Computed values

Q: What does DFT (r2SCAN) give for tetragonal Sc5Ni4Zn [P4/mmm]?
A: The unit cell volume (10 atoms) is 161.5 Å³.

Task: estimate the DFT (r2SCAN) result for orthorhombic TiGa2 [Cmcm].
Answer: volume of the conventional unit cell (Z = 4) 190.2 Å³

Task: estimate the DFT-PBE result for trigonal CrMoN2 [P-3m1].
Answer: cell volume (Z = 4) 146.9 Å³

Task: estimate the HISS result for Nb2GaB [Cm].
Answer: volume of the conventional unit cell (Z = 2) 118.9 Å³

Task: estimate the r2SCAN+rVV10 result for rhombohedral MgCdIn4Se8 [R3m].
Answer: unit cell volume (hexagonal axes) 1089 Å³ and number of formula units Z 3

Task: estimate the DFT (r2SCAN) result for tetragonal EuCo2Si2 [I4/mmm].
Answer: cell volume 152.6 Å³, number of atoms in the cell 10 and volume per atom 15.26 Å³

Q: What does r2SCAN+SOC give for Zr2Ir [I4/mcm]?
A: The volume of the unit cell (Z = 4) is 244.2 Å³.

Q: What does PBEsol, at 300 K with vibrations, on the crystal relaxed again in that give for AlB2-type tantalum diboride?
A: The cell volume V is 27.39 Å³ and the number of formula units Z is 1.